Computed values

- Ti2N [P-3m1]: r2SCAN meta-GGA theoretical band gap E_g 0.0 eV
- BiGaO3 [P21/c]: r2SCAN meta-GGA number of 6s electrons per bismuth atom in filled states 1.7, occupied Bi 6s band centre relative to the VBM -8.03 eV, number of 6p electrons per bismuth atom in filled states 1.3, occupied Bi 6p band centre relative to the VBM -3.32 eV, number of 4s electrons per gallium atom in filled states 0.5, occupied Ga 4s band centre relative to the VBM -5.61 eV